Simulation summary

## trigonal HfZr3Zn8 (space group P3m1)
DFT-r2SCAN results
E_hull: 9 meV atom⁻¹
atomization energy per atom: 3.28 eV per atom
density of states at the Fermi energy: 0.41 per eV per atom
unrenormalized Sommerfeld coefficient γ0: 11.6 mJ/(mol K²)
ρ: 8.20 g cm⁻³
formation enthalpy with spin-orbit coupling: -0.344 eV per atom

## YbPtH4 (space group Cmcm)
DFT-r2SCAN results
E_hull: 35 meV atom⁻¹
atomization energy per atom: 3.37 eV per atom
density of states at the Fermi energy: 0.30 per eV per atom
unrenormalized Sommerfeld coefficient γ0: 4.26 mJ/(mol K²)
ρ: 10.76 g cm⁻³
formation enthalpy with spin-orbit coupling: -0.522 eV per atom

## orthorhombic LaZn2Al4 (space group Cmmm)
DFT-r2SCAN results
E_hull: 60 meV atom⁻¹
atomization energy per atom: 3.34 eV per atom
density of states at the Fermi energy: 0.35 per eV per atom
unrenormalized Sommerfeld coefficient γ0: 5.74 mJ/(mol K²)
ρ: 4.77 g cm⁻³

## monoclinic La3AgMn4O12 (space group P2)
r2SCAN+U results
E_hull: 33 meV atom⁻¹
density of states at the Fermi energy: 0.12 per eV per atom
unrenormalized Sommerfeld coefficient γ0: 5.6 mJ/(mol K²)
ρ: 6.78 g cm⁻³